DFT results

r2SCAN run on BaLa2FeS5 (barium lanthanum iron sulfide) (I4/mcm, tetragonal), (102) facet, outermost layer La, subsurface S finished: moment within spheres of topmost atoms (Fe) = 3.13 μB
PBEsol run on ordered Ba0.5Sr0.5Ni3 (R-3m, rhombohedral), superlattice, 1/1 stacking finished: volume = 18.1 Å³ per atom
r2SCAN+rVV10 run on protactinium(IV) chloride (I4_1/amd, tetragonal) finished: energy above hull = 0.0 meV/atom, cohesive energy = 4.72 eV/atom, density = 4.71 g/cm³, formation energy with spin-orbit coupling = -2.291 eV/atom [experimental value: density = 4.72 g/cm³ (298 K), formation enthalpy = -1043.1 kJ/mol (298 K)]
PET-OMat-S (machine-learned potential) run on Hf-Pt-Zn compound Hf3PtZn2 (P-3m1, trigonal) finished: energy of formation = -0.43 eV per atom